DFT results

Pd2Zn6Al [C2/m] by r²SCAN -> interband contribution to ε2 at 3 eV 15, interband contribution to ε2 at 5 eV 5.3
Au2ZrSn [No. 139] by r²SCAN -> interband contribution to ε2 at 3 eV 14, interband contribution to ε2 at 5 eV 9.2
FeCoNi2 [No. 139] by r²SCAN -> interband contribution to ε2 at 0.5 eV 12, interband contribution to ε2 at 0.75 eV 12, interband contribution to ε2 at 1 eV 24, interband contribution to ε2 at 1.25 eV 32, interband contribution to ε2 at 1.5 eV 34, interband contribution to ε2 at 2 eV 30
TiTaPd [No. 129] by r²SCAN -> interband contribution to ε2 at 0.5 eV 61, interband contribution to ε2 at 0.75 eV 47, interband contribution to ε2 at 1 eV 34, interband contribution to ε2 at 1.25 eV 29, interband contribution to ε2 at 1.5 eV 27, interband contribution to ε2 at 2 eV 33
Ti3Ni2IrAl3 [P-62m] by r²SCAN -> interband contribution to ε2 at 0.5 eV 33, interband contribution to ε2 at 0.75 eV 28, interband contribution to ε2 at 1 eV 33, interband contribution to ε2 at 1.25 eV 27, interband contribution to ε2 at 1.5 eV 29, interband contribution to ε2 at 2 eV 27
YVB4 [No. 191] by r²SCAN -> interband contribution to ε2 at 3 eV 14, interband contribution to ε2 at 5 eV 8.1
SrMgSn [P-62m] by r²SCAN -> interband contribution to ε2 at 0.5 eV 1.8, interband contribution to ε2 at 0.75 eV 1.4, interband contribution to ε2 at 1 eV 1.9, interband contribution to ε2 at 1.25 eV 4.3, interband contribution to ε2 at 1.5 eV 28, interband contribution to ε2 at 2 eV 31
HfTa2Sb [No. 63] by r²SCAN -> interband contribution to ε2 at 0.5 eV 57, interband contribution to ε2 at 0.75 eV 45, interband contribution to ε2 at 1 eV 38, interband contribution to ε2 at 1.25 eV 31, interband contribution to ε2 at 1.5 eV 27, interband contribution to ε2 at 2 eV 19
TiCoAl2 [No. 123] by r²SCAN -> interband contribution to ε2 at 3 eV 14, interband contribution to ε2 at 5 eV 8.4
La2Co2Te [No. 194] by r²SCAN -> interband contribution to ε2 at 3 eV 14, interband contribution to ε2 at 5 eV 7.7
LaYAsSe [No. 160] by r²SCAN+rVV10 -> interband contribution to ε2 at 0.5 eV 5.0, interband contribution to ε2 at 0.75 eV 2.0, interband contribution to ε2 at 1 eV 0.89, interband contribution to ε2 at 1.25 eV 0.47, interband contribution to ε2 at 1.5 eV 0.40, interband contribution to ε2 at 2 eV 1.1
LaZrNi2P2 [No. 164] by r²SCAN -> interband contribution to ε2 at 3 eV 11, interband contribution to ε2 at 5 eV 8.5
VCoPt2 [No. 123] by r²SCAN -> interband contribution to ε2 at 3 eV 19, interband contribution to ε2 at 5 eV 7.3
Zr6NiSe2 [P-62m] by r²SCAN -> interband contribution to ε2 at 0.5 eV 66, interband contribution to ε2 at 0.75 eV 40, interband contribution to ε2 at 1 eV 40, interband contribution to ε2 at 1.25 eV 39, interband contribution to ε2 at 1.5 eV 33, interband contribution to ε2 at 2 eV 22
ZrCoIrSn [No. 216] by r²SCAN -> interband contribution to ε2 at 3 eV 24, interband contribution to ε2 at 5 eV 14
MgPdCu4 [No. 216] by r²SCAN -> interband contribution to ε2 at 0.5 eV 99, interband contribution to ε2 at 0.75 eV 54, interband contribution to ε2 at 1 eV 31, interband contribution to ε2 at 1.25 eV 25, interband contribution to ε2 at 1.5 eV 17, interband contribution to ε2 at 2 eV 18
Yb3Si5 [No. 189] by r²SCAN -> interband contribution to ε2 at 3 eV 16, interband contribution to ε2 at 5 eV 9.9
HfIrSn [No. 189] by r²SCAN -> interband contribution to ε2 at 3 eV 20, interband contribution to ε2 at 5 eV 15
Sr3MgCu3 [No. 63] by r²SCAN -> interband contribution to ε2 at 0.5 eV 96, interband contribution to ε2 at 0.75 eV 54, interband contribution to ε2 at 1 eV 37, interband contribution to ε2 at 1.25 eV 23, interband contribution to ε2 at 1.5 eV 16, interband contribution to ε2 at 2 eV 9.3
NbRh4Al5 [No. 123] by r²SCAN -> interband contribution to ε2 at 0.5 eV 51, interband contribution to ε2 at 0.75 eV 31, interband contribution to ε2 at 1 eV 29, interband contribution to ε2 at 1.25 eV 28, interband contribution to ε2 at 1.5 eV 24, interband contribution to ε2 at 2 eV 17
Pd8Sn2P [No. 12] by r²SCAN -> interband contribution to ε2 at 3 eV 9.6, interband contribution to ε2 at 5 eV 6.7
Pd2NiGa [No. 225] by r²SCAN -> interband contribution to ε2 at 3 eV 13, interband contribution to ε2 at 5 eV 6.8
Y5In2Si [Pbam] by r²SCAN -> interband contribution to ε2 at 0.5 eV 47, interband contribution to ε2 at 0.75 eV 41, interband contribution to ε2 at 1 eV 35, interband contribution to ε2 at 1.25 eV 30, interband contribution to ε2 at 1.5 eV 24, interband contribution to ε2 at 2 eV 15
TiCoPdAl [F-43m] by r²SCAN -> interband contribution to ε2 at 0.5 eV 25, interband contribution to ε2 at 0.75 eV 44, interband contribution to ε2 at 1 eV 33, interband contribution to ε2 at 1.25 eV 27, interband contribution to ε2 at 1.5 eV 22, interband contribution to ε2 at 2 eV 21